Computed values

Calculations on YIn3Sc2N6 in P3m1 with DFT (r2SCAN) yield a conventional cell volume (12 atoms) of 151.1 Å³.

With DFT (r2SCAN), we obtain for MgY2B6 in P6/mmm a volume of the conventional unit cell (9 atoms) of 102.6 Å³ and a volume per atom of 11.40 Å³.

Calculations on C2As2Te3 in Pnma with rVV10 yield a unit cell volume of 844.7 Å³, a number of formula units Z of 4 and a volume per atom of 30.17 Å³.

With DFT (PBEsol), we obtain for Cs2BrClF2 in I4mm a conventional cell volume of 348.8 Å³ and a number of atoms in the cell of 12.

Calculations on SnGeO4 in Pmn21 with rigid-ion Morse (force field) yield a cell volume V of 127.7 Å³ and a number of formula units Z of 2.

Calculations on Ag4AuSb in P2/m with DFT (r2SCAN) yield a cell volume (Z = 1) of 111.9 Å³.

With DFT (r2SCAN), we obtain for magnesium tin nitride in P3m1 a unit cell volume (4 atoms) of 56.17 Å³.

Calculations on AlAuSeS in Cm with DFT (r2SCAN) yield a unit cell volume of 505.9 Å³, a number of formula units Z of 6 and a volume per atom of 21.08 Å³.

With rev-vdW-DF2, we obtain for V3TeSe in Cmcm a cell volume (20 atoms) of 362.2 Å³ and a volume per atom of 18.11 Å³.

With DFT (r2SCAN), we obtain for Heusler GaRu2Nb a conventional cell volume (Z = 4) of 233.4 Å³ and a volume per atom of 14.59 Å³.

With r2SCAN+D4, we obtain for PN3S2Cl4 in P21/m a volume of the conventional unit cell of 421.4 Å³ and a number of atoms in the cell of 20.

With DFT-LDA, we obtain for NiCuSb in F-43m a unit-cell volume (Z = 4) of 184.2 Å³.

With DFT (PBEsol), we obtain for WCa2O3F4 in Cc a unit-cell volume (Z = 4) of 577.4 Å³.

With r2SCAN+D4, we obtain for AlGa5As6 in P3m1 a cell volume V (12 atoms) of 270.0 Å³ and a volume per atom of 22.50 Å³.

Calculations on ZnIr4Sc3 in Im-3m with DFT (r2SCAN) yield a unit cell volume of 250.9 Å³ and a number of atoms in the cell of 16.

With r2SCAN+U, we obtain for V25O32 in P1 a cell volume (57 atoms) of 595.6 Å³.